Calculated properties

| formula | space group | theory | unit-cell volume (Z = 1) [Å³] |
|---|---|---|---|
| W2Ta | P-3m1, no. 164 | r2SCAN | 49.38 |